Calculated properties

r²SCAN+U+rVV10 predicts that Rb2VI4Br2 [C2/m] has an average spin moment ms per V site including the moments it induces of 1 Bohr magnetons.
r²SCAN+U predicts that Li5CrCl8 [Cmmm] has an average spin moment ms per Cr site including the moments it induces of 3 Bohr magnetons.
r²SCAN+U predicts that AlCrF6 [P-31c] has an average spin moment ms per Cr site including the moments it induces of 3 Bohr magnetons.
r2SCAN predicts that Cs2Co3FeF12 [R-3m] has an average spin moment ms per Co site including the moments it induces of 3.29 Bohr magnetons and an average spin moment ms per Fe site including the moments it induces of 4.88 Bohr magnetons.